Calculated properties

Within r²SCAN+rVV10, RbSn3As3 (rubidium tin arsenide) [Pnma] is found to have a bulk modulus B0 of 24 GPa.

beta-MoSi2 [P6222] was studied in r²SCAN+SOC (remark: The undoped crystal's own electrons and holes change the coefficient by 10 μV/K or more up to 10¹⁹ per cm³ at 300 K, up to 10²⁰ at 600 K and up to 10²⁰ at 900 K, and the second set's often at heavier doping and lower temperature too. Those values hang on the gap, and on giving electrons and holes the same relaxation time. HSE06 gives these bands a gap of 0.54 eV), where its intrinsic conductivity per unit relaxation time (σ/τ) at T = 300 K equals 0.14 ×10¹⁸ per Ω m s, its intrinsic conductivity per unit relaxation time (σ/τ) at T = 600 K equals 1.6 ×10¹⁸ per Ω m s and its intrinsic conductivity per unit relaxation time (σ/τ) at T = 900 K equals 4.6 ×10¹⁸ per Ω m s.